crystal	symmetry	case	functional	result
BeSnAsP	I212121	at 600 K	r2SCAN	frequency at 50% cumulative lattice thermal conductivity for 100 nm grains 66 cm-1; frequency at 90% cumulative lattice thermal conductivity for 100 nm grains 135 cm-1
LaAlH6	R-3m	(01-12) surface, ending in H over 2 H, from the bulk band edges	r2SCAN	E_vac − E_CBM 3.21 eV
Cs2CoTeO6	C2/m	-	r2SCAN+U	cesium electric field gradient (V_zz) 6.09 ×10²¹ V/m²; η_Q(Cs) 0.14; magnitude of the Cs quadrupole coupling constant 0.505 MHz; maximum cesium nuclear quadrupole resonance (NQR) frequency 0.108 MHz; cobalt electric field gradient (V_zz) -11.9 ×10²¹ V/m²; η_Q(Co) 0.94
TaAsTe	Immm	-	r2SCAN	second-order elastic constant C11 148 GPa; second-order elastic constant C12 52.4 GPa; second-order elastic constant C13 90.8 GPa; second-order elastic constant C22 167 GPa; second-order elastic constant C23 72.3 GPa; second-order elastic constant C33 211 GPa
ordered Ba3Sb0.5P1.5	P21/m	-	r2SCAN+rVV10	gravimetric heat capacity at constant volume (298 K) 0.233 J/g·K
ordered Sn1.5Ge1.5Pb	R3m	-	r2SCAN	density 6.408 g/cm3; average distance from each atom to its closest neighbor 2.655 Å; a-axis lattice constant 4.487 Å; lattice constant c 44.08 Å; ⟨d⟩ from the Pb site to its 4 NNs 2.795 Å
strontium copper rhodium oxide Sr2CuRhO6	I4/m	-	r2SCAN	strontium electric field gradient (V_zz) -5.12 ×10²¹ V/m²; η_Q(Sr) 0.00; magnitude of the Sr quadrupole coupling constant 37.8 MHz; maximum strontium nuclear quadrupole resonance (NQR) frequency 6.30 MHz; copper electric field gradient (V_zz) -4.64 ×10²¹ V/m²; η_Q(Cu) 0.00
junction between Si1−xGex (x = 0.84375) and Si1−xGex (x = 0.46875), strained to Si0.25Ge0.75 (001)	-	-	HSE06 + spin-orbit coupling	CBM of Si0.53125Ge0.46875 relative to Si0.15625Ge0.84375 -0.361 eV; VBM of Si0.15625Ge0.84375 relative to Si0.53125Ge0.46875 0.269 eV; calculated band gap of Si0.15625Ge0.84375 0.899 eV; calculated band gap of Si0.53125Ge0.46875 0.807 eV